crystal	symmetry	theory	result
SrCaZn2Si2	P-3m1	DFT-PBEsol	volume 21.7 Å³/atom
NiCoPt$_6$Fe$_4$	P4/mmm	DFT-PBEsol	net magnetic moment 1.32 μB/atom